| crystal | symmetry | case | experiment | functional | remark | surface energy [J/m2] |
|---|---|---|---|---|---|---|
| TaFePd6(201) surface | P4/mmm, #123 | - | - | r2SCAN | - | 1.8 |
| SrCuBi(11-20) surface | P-6m2, #187 | slab thickness = 18.2 Å | - | r²SCAN+rVV10+SOC | doubtful: it includes the strain energy of another functional's geometry | 0.9 |
| Mn3Al2B2(061) surface | Cmmm, #65 | - | - | r2SCAN | - | 1.7 |
| NiBi2O6(001) surface | P42/mnm, #136 | slab thickness = 4.9 Å | - | SOGGA | doubtful: it includes the strain energy of another functional's geometry | 1.3 |
| LaRhPdGe2(112) surface | P4/nmm, #129 | - | - | r2SCAN | - | 1.1 |
| InGaSnO5(10-1) surface | P2/m, #10 | - | - | r2SCAN | - | 1.0 |
| SmMgCu(11-20) surface | P-62m, #189 | - | - | r2SCAN | - | 1.1 |
| ScCu3Al2 | P-3m1 | (10-11) surface | - | r2SCAN | - | 1.5 |
| Mg3GaN | Pm-3m | (310) surface | - | r2SCAN | - | 1.1 |
| MoIr | P4/mmm | (110) surface, 9.7 Å film | - | PBEsol | - | 3.6 |
| ZnTi4Se8I(0001) surface | R3m, #160 | - | - | r²SCAN+rVV10 | - | 0.1 |
| Fe(SCN)2 (ferrous thiocyanate) | C2/m, #12 | (001) surface plane | - | r2SCAN | - | 0.0 |
| Pt2Mo-type MoNi2(010) surface | - | spin-unpolarized | - | r2SCAN | - | 2.9 |
| CuHgAuSiS4(110) surface | I-4, #82 | - | - | r2SCAN | - | 0.4 |
| TlCuZrSe3 | Cmcm | (110) surface, 7.4 Å film | - | MACE-MPA-0 (machine-learned potential) | - | 0.3 |
| ordered Mg0.5Hg0.25Zn0.25S(100) surface | I-42m, #121 | slab thickness = 11.3 Å | - | HISS+SOC | doubtful: it includes the strain energy of another functional's geometry | 1.1 |
| olivine-type Cd2GeO4 | Pnma | (201) surface | - | r2SCAN | - | 1.0 |
| ordered Sr0.8Ca0.2Te(112) surface | I4/mmm, #139 | half a layer of CaTe termination above SrTe | - | r²SCAN+rVV10 | - | 0.5 |
| HgSe2(210) surface | Pa-3, #205 | - | - | r²SCAN+rVV10 | - | 0.3 |
| A15 V3Co(310) surface | - | spin-unpolarized | - | r2SCAN | - | 3.3 |
| Fe (elemental iron) | R-3m, #166 | (0001) surface plane, slab thickness = 19.3 Å | Fe (Im-3m): mean surface energy = 2.17 J/m² | PBEsol | - | 3.1 |
| Sn2Sb(001) surface | I41/amd, #141 | - | - | r²SCAN+rVV10 | - | 0.6 |
| Ga2AlSb3 | I-4m2 | (001) surface | - | r2SCAN | - | 0.7 |
| Ru2AlGe(110) surface | Fm-3m, #225 | - | - | r2SCAN | - | 2.0 |